DFT results

AsFeMn3P3 (Pm) was studied in DFT-r2SCAN, where its elastic constant (C46) equals 1.6 GPa.